{"formula": "monoclinic Cu₂InS₃", "sg": "Cc", "case": "temperature: 300", "xc": "r2SCAN+rVV10", "remark": "without scattering by electrons; metallic, and in good metals electrons carry most of the heat; the lattice part leaves out scattering by electrons, so may be too high", "lattice thermal conductivity along the most conductive direction at 300 K (BTE, r2SCAN) [W/mK]": 13.35, "κ_L (avg., isotopically pure, 300 K, r2SCAN-BTE) [W/mK]": 12.75, "κ_lat along the a axis at 300 K from the phonon Boltzmann equation in r2SCAN [W/mK]": 13.17, "r2SCAN lattice thermal conductivity κ_L in the b direction at 300 K from the phonon Boltzmann equation [W/mK]": 11.99, "c-axis lattice thermal conductivity at 300 K from the Boltzmann transport equation with r2SCAN [W/mK]": 12.98}
{"formula": "rhombohedral AgScSe₂", "sg": "R3̄m", "xc": "hybrid DFT (HSE06)", "calculated E_g [eV]": 1.93}
{"formula": "K4NiP2S8", "sg": "P-1", "xc": "DFT (r2SCAN)", "lowest ω_opt(Γ) (< 0 if imaginary) [cm⁻¹]": 29.50}
{"formula": "monoclinic RbSrNbO₄", "sg": "P2₁/m", "xc": "DFT (r2SCAN)", "electron effective mass m_n* (density of states) [m_e]": 0.63, "effective density of states in the conduction band at 300 K [per cm³]": 1.2e+19, "energy offset of the second conduction band from the first [eV]": 0.81, "valence-band hole effective mass [m_e]": 4.7, "density of states effective mass of holes [m_e]": 9.0, "effective valence band density of states (300 K) [per cm³]": 6.8e+20}